- orthorhombic Ba<sub>3</sub>ZrAs<sub>3</sub> (Cmce, #64): r²SCAN+rVV10 barium 5p occupation number per atom 6.0, occupied Ba 5p band center relative to the valence band maximum -14.40 eV, zirconium 4d occupation number per atom 3.2, arsenic 4s occupation number per atom 1.7, occupied As 4s band center relative to the valence band maximum -10.51 eV, arsenic 4p occupation number per atom 4.6
- cubic PbSe<sub>2</sub> (Pa-3, #205): HSE06 with spin–orbit coupling intrinsic conductivity per unit relaxation time (σ/τ) at T = 300 K 0.0013 ×10¹⁸ per Ω m s, intrinsic conductivity per unit relaxation time (σ/τ) at T = 600 K 0.079 ×10¹⁸ per Ω m s, intrinsic conductivity per unit relaxation time (σ/τ) at T = 900 K 0.48 ×10¹⁸ per Ω m s
- Si<sub>2</sub>N<sub>2</sub>O(110) (Cmc2<sub>1</sub>)/In<sub>2</sub>O<sub>3</sub>(100) (Ia-3) heterointerface: r²SCAN+rVV10 with HSE06 band edges ΔE<sub>v</sub> (Si<sub>2</sub>N<sub>2</sub>O relative to In<sub>2</sub>O<sub>3</sub>) 1.37 eV, ΔE<sub>c</sub> (Si<sub>2</sub>N<sub>2</sub>O relative to In<sub>2</sub>O<sub>3</sub>) 5.41 eV
- monoclinic MnVTe<sub>3</sub> (P2<sub>1</sub>/m, #11): r²SCAN+rVV10 tellurium 5p occupation number per atom 4.5, normalized first moment of the occupied Te 5p projected density of states about E<sub>F</sub> -3.01 eV